Computed values

Rh6ZnP4 in No. 187 / r2SCAN / free-carrier plasma frequency 2.91 eV / root-mean-square Fermi velocity 3.35 ×10⁵ m/s / λ × ρ_0 21.9 ×10⁻¹⁶ Ω m² / minimum plasma energy ħω_p 2.60 eV / largest principal plasma frequency 3.44 eV / ρλ along the most favorable axis 16.3 ×10⁻¹⁶ Ω m²